Calculated properties

RbNaGeO3 (space group Pna2_1) | r2SCAN | magnitude of e²qQ/h at the Na site 0.770 MHz | highest pure quadrupole resonance frequency of sodium 0.424 MHz | electric field gradient (EFG) V_zz at germanium nuclei -12.0 ×10²¹ V/m² | EFG asymmetry parameter η at the Ge site 0.89 | magnitude of e²qQ/h at the Ge site 56.7 MHz | highest pure quadrupole resonance frequency of germanium 8.83 MHz
post-perovskite MgGeO3 (space group Cmcm), -1% biaxial strain in the (001) plane | TASK | conduction-band effective mass 0.37 m₀
SbOF3 (space group Imma) | r2SCAN+rVV10 | enthalpy of formation -2.08 eV atom⁻¹
marcasite-type CoSb2 | r2SCAN | axial strain ε_a (%) at a volume strain of 1% 0.16 | percent change in lattice parameter b per 1% change in volume 0.29 | percent change in lattice parameter c per 1% change in volume 0.55
K2IrH2F8 (space group P21/c) | r2SCAN | number of electrons in occupied 3p states per K atom 6.0 | barycentre of the filled part of the K 3p band referenced to the valence band edge E_v -11.72 eV | number of electrons in occupied 5d states per Ir atom 6.5 | barycentre of the filled part of the Ir 5d band referenced to the valence band edge E_v -3.17 eV | number of electrons in occupied 1s states per H atom 0.3 | barycentre of the filled part of the H 1s band referenced to the valence band edge E_v -8.03 eV
ordered Hf0.25Zr0.75O2 (space group P-1), (112) face | r2SCAN | surface IP 6.82 eV
CaAu3AlSn (space group C2/c) | r2SCAN | magnitude of e²qQ/h at the Al site 2.09 MHz | highest pure quadrupole resonance frequency of aluminum 0.561 MHz | electric field gradient (EFG) V_zz at tin nuclei 21.9 ×10²¹ V/m² | EFG asymmetry parameter η at the Sn site 0.22
U2Ni3Al (space group P6_3/mmc) | PBEsol | lowest q = 0 optical phonon frequency ν_opt (minus sign if imaginary) 14.93 cm^-1